{"formula": "Sr4CdS5", "sg": "I4/mmm", "xc": "r2SCAN meta-GGA", "cell volume V (20 atoms) [Å³]": 526.0}
{"formula": "TiAlN₂", "sg": "P4̄m2", "xc": "DFT (PBE)", "cell volume V [Å³]": 46.16, "number of formula units Z": 1, "volume per atom [Å³]": 11.54}
{"formula": "Li₄OsH₆", "sg": "R3̄c", "xc": "r2SCAN meta-GGA", "volume of the unit cell (hexagonal axes) [Å³]": 586.1, "number of formula units Z": 6}
{"formula": "MgPd₅S", "sg": "P4/mmm", "xc": "r2SCAN meta-GGA", "unit cell volume [Å³]": 106.6, "number of atoms in the cell": 7, "volume per atom [Å³]": 15.23}
{"formula": "Hf3VCN3", "sg": "Amm2", "xc": "DFT (PBE)", "cell volume [Å³]": 181.6, "number of atoms in the cell": 16}
{"formula": "MgCo₄B₄", "sg": "P4₂/nmc", "xc": "r2SCAN meta-GGA", "volume of the conventional unit cell [Å³]": 161.6, "number of formula units Z": 2, "volume per atom [Å³]": 8.980}
{"formula": "ordered Si₀.₅Ge₀.₅O₂", "sg": "Cc", "xc": "PET-OMat-S (machine-learned potential)", "cell volume [Å³]": 388.5, "number of atoms in the cell": 24}
{"formula": "Ca2Fe2Si5O14(OH)", "sg": "P-1", "xc": "r2SCAN+U", "unit cell volume (50 atoms) [Å³]": 564.0, "volume per atom [Å³]": 11.28}
{"formula": "Pb₃Si₄", "sg": "R3̄m", "xc": "r2SCAN meta-GGA", "unit cell volume (hexagonal axes) [Å³]": 1190, "number of formula units Z": 6}
{"formula": "CdHf2Mo", "sg": "P4/mmm", "xc": "LAK", "volume of the unit cell (Z = 1) [Å³]": 83.40}
{"formula": "Cd8Si8Sb15Te", "sg": "C2", "xc": "HSEsol", "volume of the unit cell [Å³]": 1884, "number of atoms in the cell": 64}
{"formula": "PdZr₂", "sg": "I4/mcm", "xc": "HSE12s", "unit cell volume [Å³]": 241.2, "number of atoms in the cell": 12}
{"formula": "MgBe₂Cl₆", "sg": "I4̄2d", "xc": "HSE06 hybrid DFT", "unit-cell volume (36 atoms) [Å³]": 895.3}
{"formula": "Hf₂Ta₃WC₆", "sg": "Cm", "xc": "SevenNet-0 (machine-learned potential)", "volume of the conventional unit cell [Å³]": 275.0, "number of atoms in the cell": 24, "volume per atom [Å³]": 11.46}
{"formula": "Y5Co4Si10", "sg": "P4/mbm", "xc": "r2SCAN meta-GGA", "volume of the unit cell [Å³]": 622.8, "number of atoms in the cell": 38}
{"formula": "Ru₂MoNi", "sg": "P2/m", "xc": "DFT (PBEsol)", "unit cell volume (Z = 1) [Å³]": 53.30}
{"formula": "Ni₃Au", "sg": "Pm3̄m", "xc": "DFT (PBEsol)", "volume of the unit cell [Å³]": 48.20, "number of atoms in the cell": 4}
{"formula": "Mg₂Sc₂Te₅", "sg": "P3̄m1", "xc": "r2SCAN+rVV10", "unit cell volume [Å³]": 286.5, "number of atoms in the cell": 9, "volume per atom [Å³]": 31.83}
{"formula": "Zn4TaNbN6", "sg": "Cm", "xc": "r2SCAN meta-GGA", "conventional cell volume [Å³]": 301.6, "number of formula units Z": 2}
{"formula": "Nb₃V₈In", "sg": "P3m1", "xc": "r2SCAN meta-GGA", "unit cell volume (12 atoms) [Å³]": 182.8}
{"formula": "Cu₂InO₄", "sg": "I4₁/a", "xc": "SevenNet-0 (machine-learned potential)", "unit cell volume [Å³]": 300.1, "number of atoms in the cell": 28}
{"formula": "Sr₇Pb₃N₂", "sg": "I4/mmm", "xc": "r2SCAN meta-GGA", "unit cell volume (24 atoms) [Å³]": 755.5}
{"formula": "cubic Rb₂AgSbCl₆", "xc": "r2SCAN meta-GGA", "unit cell volume [Å³]": 1195, "number of atoms in the cell": 40, "volume per atom [Å³]": 29.86}
{"formula": "MgZr4Zn", "sg": "P4/mmm", "xc": "SevenNet-l3i5 (machine-learned potential)", "cell volume [Å³]": 130.9, "number of atoms in the cell": 6}